{"formula": "VTi3Si2Ge2", "sg": "No. 47", "xc": "MACE-MPA-0 (machine-learned potential)", "remark": "without LO-TO splitting", "highest zone-center phonon frequency [cm-1]": 347}
{"formula": "Cu6TaNbTe8", "sg": "No. 115", "case": "at 600 K", "xc": "r2SCAN+rVV10", "lattice thermal conductivity [W/(m K)]": 2.3, "isotopically pure lattice thermal conductivity [W/(m K)]": 2.4, "lattice thermal conductivity in 100 nm grains [W/(m K)]": 1.5, "lattice thermal diffusivity [mm²/s]": 1.5, "isochoric heat capacity [MJ/(m³ K)]": 1.59, "heat capacity weighted anharmonic linewidth percent of frequency": 3.4}
{"formula": "tetragonal GeO2", "case": "fluorine–aluminum complex (F_O–Al_Ge)", "xc": "HSE06", "binding energy (positive if they attract) (Al_Ge(-1) + F_O(+1) → Al_Ge–F_O(0)) [eV]": 0.69}
{"formula": "film of cubic LuMg(100) on tetragonal Ba2SnO4(001)", "xc": "r2SCAN+rVV10 with HSE06 band edges", "remark": "this method failed a lab check: a barrier's change between two metals on one substrate", "electron barrier [eV]": 0.131, "hole barrier [eV]": 4.29}
{"formula": "Ta2Cr", "sg": "No. 139", "xc": "SCAN", "volume [Å³/atom]": 15.5}
{"formula": "HoAuO3", "sg": "No. 11", "xc": "r²SCAN", "electron density of states mass [m_e]": 1.9, "effective density of conduction states at 300 K [per cm³]": 6.3e+19, "distance to the next conduction band [eV]": 1.38, "hole mass [m_e]": 1.6, "hole density of states mass [m_e]": 2.1, "effective density of valence states at 300 K [per cm³]": 7.5e+19}
{"formula": "Ta2Ti2GeSi", "sg": "No. 99", "xc": "r²SCAN", "formation energy [eV/atom]": -0.54}
{"formula": "La12Co5S", "sg": "No. 12", "xc": "r2SCAN+rVV10", "states at the Fermi level per eV per atom of its element (La 5d)": 0.74, "states at the Fermi level per eV per atom of its element (La 4f)": 0.070, "states at the Fermi level per eV per atom of its element (Co 3d)": 0.24, "states at the Fermi level per eV per atom of its element (S 3p)": 0.055}
{"formula": "NaCo2S4", "sg": "Pm", "case": "(11-2) surface, no spin", "xc": "r²SCAN", "surface energy [J/m2]": 0.41}
{"formula": "Sr2Mn2OSe2F2", "sg": "No. 139", "xc": "r²SCAN", "rms displacement along one axis at 0 K (Sr) [Å]": 0.043, "rms displacement along one axis at 0 K (Mn) [Å]": 0.052, "rms displacement along one axis at 0 K (O) [Å]": 0.068, "rms displacement along one axis at 0 K (Se) [Å]": 0.044, "rms displacement along one axis at 0 K (F) [Å]": 0.063}
{"formula": "CeHoZn2As2O2", "sg": "P4mm", "xc": "r²SCAN", "remark": "4f levels left out", "net moment without the 4f moments of Ho [μB per formula unit]": 1, "magnetisation without the 4f moments of Ho [T]": 0.082}
{"formula": "Cu2Au5Zn2", "sg": "C2/m", "xc": "r²SCAN", "states at Fermi level with spin-orbit coupling [per eV per atom]": 0.28}
{"formula": "Sr4InN", "sg": "No. 63", "xc": "r2SCAN+rVV10", "magnetisation [T]": 0.008, "spin polarisation at Fermi level [%]": 67}
{"formula": "LiMgAlF6", "sg": "No. 150", "xc": "r²SCAN", "volume [Å³/atom]": 10.0}
{"formula": "HfZrO4", "sg": "P21", "case": "Mg on Zr's site", "xc": "r2SCAN with HSE06 band edges", "remark": "further charges may be stable", "zero phonon line (electron capture at charge 0) [eV]": 4.34, "relaxation energy (electron capture at charge 0) [eV]": 3.78, "mean phonon energy (electron capture at charge 0) [meV]": 61, "lower bound on the Huang Rhys factor (electron capture at charge 0)": 62.1, "classical barrier to nonradiative capture (electron capture at charge 0) [eV]": 0.02}
{"formula": "LaPtAl", "sg": "Pbcm", "xc": "r²SCAN", "nearest neighbours (Pt–Al) [Å]": 2.63, "nearest neighbours (La–Pt) [Å]": 3.14}